DFT results

Formula & Theory & Interfacial energy [J m⁻²] \\
\hline
Zr$_2$Pd/cadmium selenide (0001) Schottky junction & DFT-r2SCAN & -0.39 \\
TiRu/gallium arsenide (110) Schottky junction & DFT-r2SCAN & 1.13 \\
C$_{49}$-TiSi$_2$/InAlAs$_2$(001) Schottky junction & DFT-r2SCAN & 0.65 \\
Nb$_3$Au$_2$/SiGe(110) Schottky junction & DFT-r2SCAN & 0.48 \\
HfGa$_3$/zinc selenide (110) Schottky junction & DFT-r2SCAN & 0.80 \\
Mo$_8$P$_5$/silicon(111) Schottky junction & DFT-r2SCAN & 1.09 \\